DFT results

Crystal, Space group, System, Method, Remark, Defect formation energy at the valence band maximum (q = +2) [eV], Defect formation energy at the valence band maximum (q = +1) [eV], Defect formation energy at the valence band maximum (q = 0) [eV]
Ga4GeSb2Te, I-42m, "Te vacancy, in the growth that favours it most", r²SCAN+rVV10 with HSE06 band edges, further charges may be stable, 2.33, 2.51, 2.47